At the perturbation theory (r²SCAN) level, Bi3ScS6 (R-3) shows an ε_inf specified in the AMSET settings of 9.5.
According to perturbation theory (r²SCAN), cubic AuSr2Sb (Fm-3m, No. 225) has an ε_inf specified in the AMSET settings of 18.6.
According to perturbation theory (r²SCAN), orthorhombic bismuth indate (BiInO3) (Pna21, No. 33) has an ε_inf specified in the AMSET settings of 5.4.
At the perturbation theory (r²SCAN) level, triclinic Hg4As3P5 (P1, No. 1) shows an ε_inf specified in the AMSET settings of 13.8.
At the perturbation theory (r²SCAN) level, AgCuB2Se4 (P2221) shows an ε_inf specified in the AMSET settings of 8.6.
According to perturbation theory (r²SCAN), hexagonal BeNaSb (P63/mmc, No. 194) has an ε_inf specified in the AMSET settings of 8.6.
According to perturbation theory (r²SCAN), MgBe2Te3 (Cmc21) (temperature: 900, bands: hse06, carriers: electrons, doping: 19) has an ε_inf specified in the AMSET settings of 6.3.
At the perturbation theory (r²SCAN) level, rhombohedral SnGeTe2 (R3m, No. 160) shows an ε_inf specified in the AMSET settings of 31.8.
At the perturbation theory (r²SCAN) level, monoclinic Bi2Ga3InNa4Sb14 (Pm, No. 6) (temperature: 600, bands: hse06, carriers: electrons, doping: 19) shows an ε_inf specified in the AMSET settings of 15.0.
According to perturbation theory (r²SCAN), 1T-SnSe2 (P-3m1) (temperature: 600, bands: hse06, carriers: electrons, doping: 19) has an ε_inf specified in the AMSET settings of 9.2.
At the perturbation theory (r²SCAN) level, rhombohedral KGeSb (R3m, No. 160) (temperature: 300, bands: hse06, carriers: electrons, doping: 19) shows an ε_inf specified in the AMSET settings of 10.0.
At the perturbation theory (r²SCAN+U) level, monoclinic Cu2PbO2 (C2/c, No. 15) (temperature: 600, bands: hse06, carriers: holes, doping: 19) shows an ε_inf specified in the AMSET settings of 7.0.
According to perturbation theory (r²SCAN), orthorhombic calcium zirconate (Pnma, No. 62) has an ε_inf specified in the AMSET settings of 4.3.
According to perturbation theory (r²SCAN), chalcopyrite beryllium silicon nitride (temperature: 300, bands: hse06, carriers: holes, doping: 19) has an ε_inf specified in the AMSET settings of 4.3.
At the perturbation theory (r²SCAN) level, orthorhombic SnSr3I2 (Fddd, No. 70) shows an ε_inf specified in the AMSET settings of 7.8.
According to perturbation theory (r²SCAN), orthorhombic Mg4Te3S (Pmm2, No. 25) has an ε_inf specified in the AMSET settings of 4.8.